First-principles data

DFT (PBEsol) gives Ba2BiTaO6 (space group P4/mmm) a volume of the unit cell of 159.9 Å³ and a number of atoms in the cell of 10. rSCAN predicts that Al4GaP3Se3 (space group Pmm2) has a volume of the unit cell (11 atoms) of 247.2 Å³ and a volume per atom of 22.47 Å³.